Computed values

Q: What does r2SCAN meta-GGA give for Li3MgPt2Ge2 (lithium magnesium platinum germanide) in P-4m2?
A: The width of the transparency window above the lowest plasmon is 0.00 eV, the hyperbolic bandwidth is 0.00 eV, the C* is 62, the lightness L* is 84, the a* (+ red, − green) is 4 and the b* value is 61.